optPBE-vdW run on Pb2AlNbO6 [I4/m, tetragonal] finished: volume of the unit cell (20 atoms) = 248.5 Å³, volume per atom = 12.43 Å³
PBEsol run on BeTe [Cmc21] finished: conventional cell volume = 176.7 Å³, number of atoms in the cell = 8, volume per atom = 22.09 Å³
r2SCAN+D3(BJ)-ATM run on Hg4STe3 [Pmm2, orthorhombic] finished: cell volume (8 atoms) = 259.8 Å³
HSE06+D3(BJ) run on Nb2SeS3 [Cm] finished: cell volume V = 450.8 Å³, number of atoms in the cell = 24, volume per atom = 18.78 Å³
r2SCAN run on YNi3Cu9 [C2/m, monoclinic] finished: unit-cell volume = 326.8 Å³, number of formula units Z = 2, volume per atom = 12.57 Å³
HSE06 run on PuIn3 [Pm-3m, cubic] (remark: not the ground state) finished: unit cell volume = 100.5 Å³, number of formula units Z = 1
r2SCAN run on Ba2RhNi [R3m, rhombohedral] finished: cell volume V (hexagonal axes, 12 atoms) = 409.1 Å³
r2SCAN run on SrCaAgMg [Pm, monoclinic] finished: unit cell volume (Z = 2) = 261.6 Å³
PBEsol run on MgAg2SnTe4 [I-42m, tetragonal] finished: volume of the unit cell (Z = 2) = 523.1 Å³, volume per atom = 32.69 Å³
r2SCAN run on Be3Sc2Hf3O12 [Ia-3d, cubic] finished: cell volume (Z = 8) = 1571 Å³
r2SCAN run on B2NP [P3m1, trigonal] finished: unit cell volume (4 atoms) = 35.14 Å³
MACE-MPA-0+D3(BJ) (machine-learned potential) run on perovskite MgGeO3 [Pnma] finished: cell volume V (20 atoms) = 186.4 Å³
r2SCAN+rVV10 run on BaPb2O5 [C2/c] finished: unit cell volume (32 atoms) = 535.7 Å³, volume per atom = 16.74 Å³
CHGNet 0.3.0+D3(BJ) (machine-learned potential) run on Sc2AlN3 [P-3m1, trigonal] finished: unit cell volume (Z = 1) = 60.89 Å³
r2SCAN run on In4NPAs2 [R3m] finished: cell volume (hexagonal axes) = 585.3 Å³, number of atoms in the cell = 24
PET-OMat-S (machine-learned potential) run on TiV2Fe3 [P-3m1, trigonal] finished: cell volume (6 atoms) = 73.29 Å³, volume per atom = 12.21 Å³